1. 3R-silver gallium oxide, +4.5% shear strain between [11-20] and [0001]: DD-PBE0 calculated band gap 2.1 eV [expt.: unstrained AgGaO2 (α, R-3m): band gap 2.4 eV]
2. Zn2SeS (R3m), S and Se on each other's sites, charge: 0: r2SCAN energy to exchange two nearby atoms -0.08 eV
3. intermetallic TaCu4Zn5 (P4/mmm): r2SCAN interband ε2 (0.5 eV) 120, interband ε2 (0.75 eV) 62, interband ε2 (1 eV) 33, interband ε2 (1.25 eV) 21, interband ε2 (1.5 eV) 12, interband ε2 (2 eV) 8.1
4. Ba6PdPt (P-31c): r2SCAN shear modulus 7.8 GPa, Young's modulus 19.7 GPa, Poisson ratio 0.26, density 4.66 g/cm³, hydrostatic bulk modulus 13.9 GPa, universal anisotropy index 0.17